Sn$_2$RuNiNb$_2$ (space group I$\bar{4}$2d) | DFT (r2SCAN) | C$_V$ at 50 K: 32.4 J/(mol K) | C$_V$ at 100 K: 88.2 J/(mol K) | C$_V$ at 200 K: 129.0 J/(mol K) | C$_V$ at 298 K: 139.8 J/(mol K) | C$_V$ at 600 K: 147.0 J/(mol K) | C$_V$ at 1000 K: 148.8 J/(mol K)
AuCs$_2$H$_5$ (space group I4mm) | DFT (r2SCAN) | C$_V$ at 50 K: 62.4 J/(mol K) | C$_V$ at 100 K: 76.0 J/(mol K) | C$_V$ at 200 K: 98.4 J/(mol K) | C$_V$ at 298 K: 118.4 J/(mol K) | C$_V$ at 600 K: 156.0 J/(mol K) | C$_V$ at 1000 K: 177.6 J/(mol K)
AgAsTeO$_6$ (space group P$\bar{3}$1c) | DFT (r2SCAN) | C$_V$ at 50 K: 33.3 J/(mol K) | C$_V$ at 100 K: 66.6 J/(mol K) | C$_V$ at 200 K: 125.1 J/(mol K) | C$_V$ at 298 K: 162.9 J/(mol K) | C$_V$ at 600 K: 204.3 J/(mol K) | C$_V$ at 1000 K: 216.9 J/(mol K)
URb$_3$F$_7$ (space group Cm) | r2SCAN+U | C$_V$ at 50 K: 94 J/(mol K) | C$_V$ at 100 K: 166 J/(mol K) | C$_V$ at 200 K: 231 J/(mol K) | C$_V$ at 298 K: 252 J/(mol K) | C$_V$ at 600 K: 268 J/(mol K) | C$_V$ at 1000 K: 272 J/(mol K)